When BeCr2O4 in Pnma is calculated with DFT-r2SCAN, the cell volume V is 252.8 Å³ and the number of formula units Z is 4.
When Zr(SCN)2S in P1 is calculated with r2SCAN+rVV10, the volume of the conventional unit cell (Z = 1) is 162.6 Å³ and the volume per atom is 20.32 Å³.
When CaLa3 in Pm-3m is calculated with r2SCAN+D4, the unit-cell volume (4 atoms) is 152.0 Å³.
When Li₄La₃SbO₈ in I4mm is calculated with DFT-r2SCAN, the unit cell volume (Z = 2) is 451.8 Å³.